According to HSE06 with spin–orbit coupling, chalcopyrite ZnGeAs₂ has an intrinsic S at 600 K of -550 μV/K and an intrinsic S at 900 K of -349 μV/K.

According to r²SCAN, BaSiI (#82) has an enthalpy of formation of -1.22 eV atom⁻¹.

At the r²SCAN level, HfTaFe (#107) shows an interband contribution to ε_2 at 3 eV of 20 and an interband contribution to ε_2 at 5 eV of 10.

According to GGA-PBEsol, BaAg2VTeS2Se (P1) (on the lattice of BaAg2HfTeS2Se) has a net magnetic moment μ of 0.12 Bohr magnetons per atom.

According to r²SCAN, TiNb₂Zn (#123) has a Ti 3d partial density of states at the Fermi level per eV per Ti atom of 1.26, a Nb 4d partial density of states at the Fermi level per eV per Nb atom of 0.81 and a Zn 3d partial density of states at the Fermi level per eV per Zn atom of 0.018.

At the r²SCAN level, ordered Hf₁.₅Zr₂.₅N (#72) shows a Hf 5d partial density of states at the Fermi level per eV per Hf atom of 0.74, a Zr 4d partial density of states at the Fermi level per eV per Zr atom of 0.98 and a N 2p partial density of states at the Fermi level per eV per N atom of 0.10.

According to revTPSS, CsRbCaMgSb2 (Pmm2) (1 + 1 superlattice) has an effective mass of electrons of 0.18 m_e.

At the r2SCAN+rVV10 level, C₅H₅Br₅ (#14) shows an electron effective mass along a direction 6° from [101] of 1.7 m_e, a m_e* along b of 5.9 m_e and an electron effective mass along a direction 9° from [101̄] of 8.1 m_e.

At the r2SCAN+rVV10 level, AgMg2AlSe4 (I-42m) shows a net magnetic moment μ of 0.00 Bohr magnetons per atom.

At the HSE06 level, Na₂HPO₃·5H₂O (#31) shows a calculated energy band gap of 7.18 eV.

According to r²SCAN, HfTi2N2 (Immm) has a bulk modulus K of 213 GPa.

According to r²SCAN, LaCo (#194) has a net magnetic moment μ of 0.00 Bohr magnetons per atom.